Calculated properties

r2SCAN predicts that V2RuIr (Amm2) has an energy above the convex hull of 18 meV per atom, an energy of cohesion of 6.14 eV atom⁻¹, a DOS at the Fermi level of 0.58 per eV per atom, an unrenormalised electronic heat capacity coefficient of 5.48 mJ/(mol K²), a ρ of 12.08 g/cm³ and a ΔHf (incl. SOC) of -0.454 eV atom⁻¹. r2SCAN predicts that AcAg4Cd2 (I4/mmm) has an energy above the convex hull of 0.0 meV per atom, an energy of cohesion of 2.69 eV atom⁻¹, a DOS at the Fermi level of 0.47 per eV per atom, an unrenormalised electronic heat capacity coefficient of 7.70 mJ/(mol K²), a ρ of 9.67 g/cm³ and a ΔHf (incl. SOC) of -0.240 eV atom⁻¹.